DFT results

Compound  Symmetry  Method  Remark  Total spin moment per formula unit [μB]
intermetallic MnFe2Pb3  No. 65  HSE03  another spin order may be lower  9.57
BaMg16Zn15Te32  P1  HSEsol  -  0.00
titanium tantalum oxide TiTa2O6  No. 136  r²SCAN  -  0.00
scandium titanium oxide ScTi8O6  No. 164  r²SCAN  the magnetic order is undecided  0.00
lithium cobalt nickel silicide LiCo3Ni4Si14  No. 12  r²SCAN  -  0.00
Cs2CrVF6  I4/mmm  r²SCAN+U  -  0.00
Sn2GeO6  No. 150  r²SCAN  -  0.00
Zn4SeS3  No. 121  r²SCAN  -  0.00
rock salt GeSe  No. 225  r²SCAN  -  0.00
ScPSO7  No. 1  r²SCAN  -  0.00
zirconium iron cobalt oxide Zr3Fe2CoO  No. 227  r²SCAN  -  5.71
S2Br2  Aea2  rev-vdW-DF2  -  0.00
Be2SnSiP4  I-4  HSE  -  0.00
SrFeIO6  No. 149  r²SCAN  -  0.00
Ag23SnTcSb7O32  C2  r²SCAN  -  1.00
Ti2TaNb4  R-3m  r²SCAN  -  1.51
strontium nickel oxide SrNi4O8  No. 166  r²SCAN+U  -  0.00
CsAlSiO4  No. 216  r²SCAN  -  0.00
manganese iron cobalt phosphide Mn2FeCo3P3  No. 38  DFT-LDA  another spin order may be lower  7.70
lutetium rhodium germanide Lu2Rh3Ge  No. 166  r²SCAN  -  0.00
scandium zirconium telluride Sc2ZrTe4  No. 12  r²SCAN  -  0.00
Cs3ICl2  No. 123  r²SCAN+rVV10  -  0.00
titanium platinum telluride TiPtTe4  No. 10  PBE+D3(BJ)  -  0.24
rubidium rhenium fluoride Rb2ReF6  No. 225  r²SCAN  -  0.00
Cu2S  P-1  r²SCAN  -  0.00
intermetallic TiNbMn4  No. 216  SCAN  doubtful; another spin order may be lower  5.40
NdOBiS2  No. 129  rev-vdW-DF2+SOC  other calculations of this phase find no net moment  2.87
RhCo2Ni  Pmm2  GGA-PBEsol  another spin order may be lower  4.90
monoclinic CaGa2O4  -  HSE  -  0.00
intermetallic Ru3RhCo5  No. 42  GGA-PBEsol  -  0.11
sodium iron oxide NaFeO2  No. 12  vdW-DF  -  0.00
intermetallic Tm4IrHg2Cd  No. 123  r²SCAN  4f moments left out  0.00